First-principles data

SrMoN3 [P1, No. 1] (calculated at 600 K) was studied in r²SCAN, where its κ_ph ∥ a equals 3.2 W/mK, its lattice contribution to the b-axis thermal conductivity equals 2.2 W/mK and its κ_L,c equals 2.1 W/mK.
NaTlO2 [R-3m] (at 300 K) was studied in r²SCAN, where its cubic anharmonic force as a percentage of the harmonic force at classical thermal displacements equals 23, its percent of heat-carrying phonon scattering due to four-phonon processes equals 10 and its off-diagonal contribution to lattice thermal conductivity in percent equals 4.
Within HSE, CuPtWO6 [Pc, No. 7] is found to have a calculated minimum direct band gap of 2.33 eV and a bandgap calculated with spin–orbit coupling (SOC) of 2.24 eV.
Within HSE, La6PSb5 [C2/m, No. 12] (remark: doubtful: it includes the strain energy of another functional's geometry) is found to have an E_f of -1.54 eV/atom.
Within r²SCAN, Se substituting for Si at the PtSi(001)/Si(001) interface (0.84×10¹⁴ atoms/cm²) (remark: the Fermi level reaches a band edge; an idealized interface; this method failed its lab check) is found to have an electron SBH of 0.46 eV and a p-type Schottky barrier height of 0.32 eV.
AgBiO2 [P21/m] was studied in GGA-PBEsol, where its calculated minimum direct band gap equals 1.865 eV.
BaLaIn [P4/nmm, No. 129] was studied in r²SCAN, where its V_zz(Ba) equals 6.19 ×10²¹ V/m², its (V_xx − V_yy)/V_zz at the Ba site equals 0.00, its magnitude of the Ba quadrupole coupling constant equals 35.3 MHz, its highest-frequency Ba NQR line equals 17.7 MHz, its V_zz(La) equals -3.97 ×10²¹ V/m² and its (V_xx − V_yy)/V_zz at the La site equals 0.00.
Within HSE06+SOC, electrons in AgSbTeO6 [P-31c] is found to have a Seebeck coefficient S at T = 300 K and doping concentration 1e+18 cm⁻³ of -360 μV/K, a Seebeck coefficient S at T = 300 K and doping concentration 1e+19 cm⁻³ of -175 μV/K and a Seebeck coefficient S at T = 300 K and doping concentration 1e+20 cm⁻³ of -50 μV/K.